First-principles data

ScPSe2S2 (P-1) / r²SCAN+rVV10 / volume 23.3 Å³ per atom
baddeleyite-type HfO2, silicon-sulfur pair (Si_{Hf}–S_{O}) / hybrid DFT (HSE06) (remark: some electrons of S_O–Si_Hf(-2) may be the host's own; a level of S_O–Si_Hf may be missing) / transition level above valence band (0/-2) 5.36 eV / transition level below conduction band (0/-2) 0.33 eV
Ba2AuAs (Fm-3m), electrons in the conduction band / r²SCAN + spin-orbit coupling (remark: The undoped crystal's own electrons and holes change the coefficient by 10 μV/K or more up to 10¹⁹ per cm³ at 900 K, and the second set's often at heavier doping and lower temperature too. Those values hang on the gap, and on giving electrons and holes the same relaxation time. r2SCAN usually makes a gap too narrow. HSE06 gives these bands a gap of 0.86 eV) / Seebeck coefficient at 300 K (doping 1e+18 per cm³) -466 μV/K / Seebeck coefficient at 300 K (doping 1e+19 per cm³) -272 μV/K / Seebeck coefficient at 300 K (doping 1e+20 per cm³) -105 μV/K / Seebeck coefficient at 300 K (doping 1e+21 per cm³) -31 μV/K
CsRb2CdF5 (Immm) / DFT (r2SCAN) / distance to the next valence band 0.07 eV
NdGdZn2As2O2 (P4mm) / DFT (r2SCAN) (remark: 4f levels left out) / energy above hull 1 meV/atom / density 7.08 g/cm³ / net moment without the 4f moments of Nd 0.00 μB per formula unit
IrPCl2 (P3m1) / r²SCAN+rVV10 / mean Bader charge (Ir) 0.16 e / mean Bader charge (P) 0.89 e / mean Bader charge (Cl) -0.53 e
V4SiTe4 (Pbam) / r²SCAN+rVV10 / rms displacement along one axis at 298 K (V) 0.085 Å / rms displacement along one axis at 298 K (Si) 0.077 Å / rms displacement along one axis at 298 K (Te) 0.102 Å
MgIrIn4 (I4/mcm) / DFT (r2SCAN) / shear modulus 26.4 GPa / Young's modulus 71.3 GPa / Poisson ratio 0.35 / density 8.63 g/cm³ / hydrostatic bulk modulus 77.7 GPa / universal anisotropy index 0.54
silver(111) coating on strontium fluoride (111) / r²SCAN+rVV10 / spacing 2.61 Å
Li2CeHfSe4 (P2/m) / hybrid DFT (HSE06) / theoretical band gap 0.00 eV
In5P2As3 (C2) / DFT (r2SCAN) / volume 27.4 Å³ per atom
Ba3Fe2O5Br2 (I213) / r²SCAN+U / largest spin moment within a sphere 3.66 μB / best other order less best altermagnet -68 meV per magnetic atom